Computed values

## Ca2SnGeP4 [I-4]
DFT-PBEsol results
cell volume: 384.2 Å³
number of formula units Z: 2
volume per atom: 24.01 Å³